DFT results

LiAsF6 [R-3] by PET-MAD-S 1.6 (machine-learned potential) → unit cell volume (hexagonal axes) 276.3 Å³, number of atoms in the cell 24, volume per atom 11.51 Å³
NbO4V [#65] by r2SCAN → unit cell volume 132.4 Å³, number of atoms in the cell 12, volume per atom 11.03 Å³
B16RhRu7 [#44] by r2SCAN → unit cell volume (Z = 2) 431.5 Å³
AlFe6Ga2 [#8] by r2SCAN → unit cell volume 223.6 Å³, number of atoms in the cell 18
Ba3Hf2S7SeSr [#1] by r2SCAN → unit cell volume (14 atoms) 432.9 Å³
Bi2Fe3O9Sb [#12] by PBE+U → conventional cell volume 756.0 Å³, number of atoms in the cell 60, volume per atom 12.60 Å³
InPt2Sn [#59] by r2SCAN → unit cell volume (Z = 2) 162.3 Å³, volume per atom 20.29 Å³
CaCl2O2Pb2 [#12] by r2SCAN+rVV10 → conventional cell volume (14 atoms) 311.5 Å³
GaLaMo [#59] by r2SCAN → unit cell volume 1860 Å³, number of atoms in the cell 78
SnTa [#164] by r2SCAN → conventional cell volume 2126 Å³, number of atoms in the cell 80
Al3Ni2Pt [#156] by r2SCAN → cell volume V 80.41 Å³, number of formula units Z 1, volume per atom 13.40 Å³
Mn7Ru3 [#4] by r2SCAN → cell volume V 288.6 Å³, number of formula units Z 2
RbPbCl3 (rubidium lead trichloride) [#62] by PBEsol → cell volume (20 atoms) 651.6 Å³
B2HfW [#38] by PBEsol → volume of the unit cell (Z = 2) 89.83 Å³, volume per atom 11.23 Å³
Gd2Mg3Ni2 [#65] by PBEsol → unit cell volume 296.9 Å³, number of atoms in the cell 14
Al3Cu4Ti [#123] by HSEsol → volume of the unit cell (8 atoms) 104.8 Å³